DFT results

[LDA] MnIr4 (I4/m): TD-DFT optical penetration depth δp at λ = 30.4 nm = 14.8 nm, TD-DFT optical penetration depth δp at λ = 58.4 nm = 3.9 nm, TDDFT reflectance at 30.4 nm = 2.1 %, TDDFT reflectance at 58.4 nm = 29.4 %
[r2SCAN] MgHgIn (I4mm), wavelength: 260, thickness: 10: smallest eigenvalue of the plasma frequency tensor = 7.12 eV, second-highest principal plasma energy divided by the highest = 1, reflectance (260 nm) = 81 %, −Re(ε)/Im(ε) at a wavelength of 260 nm = 3.23, L* = 96, color coordinate a* = 0.00